With revPBE, we obtain for HfTaC2 (P4/mmm) a V/N of 12 Å³/atom.